Calculated properties

zircon-type scandium vanadate was studied in r2SCAN, where its unit cell volume equals 283.4 Å³ and its number of atoms in the cell equals 24.
MgTl2SiSe4 in I-42m was studied in PBEsol, where its unit cell volume (16 atoms) equals 409.8 Å³.
orthorhombic BaCe2ZrN4 in Cmmm was studied in r2SCAN, where its volume of the unit cell (Z = 2) equals 257.9 Å³ and its volume per atom equals 16.12 Å³.
orthorhombic C4H6N2S2Sn in Pmmn was studied in r2SCAN+D3(BJ), where its conventional cell volume equals 407.8 Å³, its number of atoms in the cell equals 30 and its volume per atom equals 13.59 Å³.
hexagonal Th6PaRu3 in P63mc was studied in LDA, where its conventional cell volume (Z = 2) equals 494.8 Å³.
Within HISS, triclinic AlIn3P2AsSb in P1 is found to have a unit cell volume of 212.1 Å³, a number of atoms in the cell of 8 and a volume per atom of 26.51 Å³.
ilmenite-type CuVO3 in R-3 was studied in r2SCAN, where its unit cell volume (hexagonal axes) equals 295.8 Å³ and its number of formula units Z equals 6.
Within r2SCAN+SOC, perovskite lanthanum lutetium oxide is found to have a cell volume of 292.4 Å³ and a number of atoms in the cell of 20.
Within MACE-MPA-0 (machine-learned potential), In6SiS in P-6m2 is found to have a cell volume V of 242.7 Å³, a number of formula units Z of 1 and a volume per atom of 30.34 Å³.
Within r2SCAN, tetragonal Y2AuAl8 in P4/mmm is found to have a unit cell volume of 208.1 Å³ and a number of formula units Z of 1.
Nb2CS MAX phase in P63/mmc was studied in PBEsol, where its conventional cell volume (8 atoms) equals 106.6 Å³ and its volume per atom equals 13.32 Å³.
Within r2SCAN, monoclinic MgPdIn3 in P21/c is found to have a cell volume V (20 atoms) of 421.8 Å³.